Calculated properties

Task: estimate the DFT (r2SCAN) result for ScFe4B (P6/mmm).
Answer: net magnetic moment 8.26 μB per formula unit

Q: What does DFT (r2SCAN) give for La2CuFeO6 (R-3)?
A: The net magnetic moment is 3.0 μB per formula unit.